Calculations on CdZn3GeO6 [No. 160] (fixed CdZn3SnO6 cell) with GW (G0W0 from HSE06) yield a calculated band gap of 1.46 eV.